DFT results

Compound  Symmetry  Theory  Remark  Result
tetragonal F<sub>4</sub>PuTl  P4/mmm  r²SCAN  -  volume of the conventional unit cell (Z = 1) 106.7 Å³; volume per atom 17.79 Å³
tetragonal Al₃CuPr  I4mm  PET-OMat-S (machine-learned potential)  -  volume of the conventional unit cell (10 atoms) 193.2 Å³; volume per atom 19.32 Å³
tetragonal MgSe<sub>4</sub>Zn<sub>3</sub>  I-42m  r²SCAN  -  unit cell volume 377.6 Å³; number of formula units Z 2; volume per atom 23.60 Å³
tetragonal Eu<sub>2</sub>K<sub>2</sub>OTe<sub>2</sub>  I4/mmm  r²SCAN+rVV10  -  conventional cell volume (14 atoms) 428.8 Å³
C14H14Cl2Zr  C2/c  r²SCAN+rVV10  -  unit cell volume 1297 Å³; number of formula units Z 4
orthorhombic Er<sub>3</sub>N<sub>4</sub>Zr  Cmmm  r²SCAN  -  unit-cell volume 213.6 Å³; number of atoms in the cell 16
Cr3C2  Cmcm  r²SCAN  -  unit cell volume (Z = 4) 183.0 Å³
orthorhombic GeO<sub>4</sub>Si  Cmmm  SevenNet-0 (machine-learned potential)  -  unit cell volume 106.4 Å³; number of formula units Z 2
hexagonal EuLiP  P6<sub>3</sub>/mmc  GGA-PBE  -  cell volume V 122.1 Å³; number of formula units Z 2; volume per atom 20.35 Å³
Hf3TiO8  C2/m  GGA-PBEsol  -  unit cell volume 286.2 Å³; number of formula units Z 2; volume per atom 11.92 Å³
HfNiP  P63/mmc  r²SCAN  -  cell volume V 86.03 Å³; number of formula units Z 2; volume per atom 14.34 Å³
tetragonal PbSeSnTe  P4/nmm  MACE-MPA-0 (machine-learned potential)  -  volume of the unit cell (Z = 2) 251.3 Å³; volume per atom 31.41 Å³
monoclinic B<sub>2</sub>LuO<sub>6</sub>Sc  P2<sub>1</sub>/c  r²SCAN  -  unit-cell volume (Z = 2) 212.8 Å³; volume per atom 10.64 Å³
monoclinic ordered Mg<sub>0.6</sub>Zn<sub>0.2</sub>Cd<sub>0.2</sub>  Cm  GGA-PBEsol  doubtful: it relaxed to a cell whose proportions differ from the given one's by over 8%  volume of the unit cell 205.7 Å³; number of atoms in the cell 10
tetragonal CdNi<sub>2</sub>Pt<sub>3</sub>  P4/mmm  MS0  doubtful  unit-cell volume 84.45 Å³; number of formula units Z 1
hexagonal CsNb<sub>3</sub>O<sub>6</sub>  P-62m  r²SCAN+rVV10  -  unit cell volume (Z = 1) 169.6 Å³
rhombohedral Ba<sub>3</sub>CrFe<sub>4</sub>O<sub>12</sub>  R3  r²SCAN+U  -  volume of the conventional unit cell (hexagonal axes, Z = 3) 963.0 Å³
tetragonal CuIn<sub>2</sub>PSe<sub>2</sub>  I-4m2  HSE  -  unit cell volume 301.9 Å³; number of formula units Z 2; volume per atom 25.16 Å³
orthorhombic F<sub>7</sub>Mn<sub>2</sub>Rb  Cmmm  PBE+U  -  volume of the unit cell (Z = 2) 303.6 Å³
tetragonal BaGeLi<sub>2</sub>Se<sub>4</sub>  I-42m  r²SCAN+rVV10  -  cell volume 406.2 Å³; number of formula units Z 2; volume per atom 25.39 Å³
MgO  P63mc  SevenNet-l3i5 (machine-learned potential)  -  unit cell volume 98.34 Å³; number of atoms in the cell 8
orthorhombic Ta<sub>2</sub>Ti<sub>3</sub>W  Amm2  GGA-PBEsol  -  cell volume (Z = 2) 200.3 Å³
CsCl-type cobalt monoaluminide  -  GGA-PBE  -  cell volume V (Z = 1) 23.18 Å³
orthorhombic Ag<sub>4</sub>Pt  Immm  GGA-PBEsol  -  unit cell volume 162.1 Å³; number of atoms in the cell 10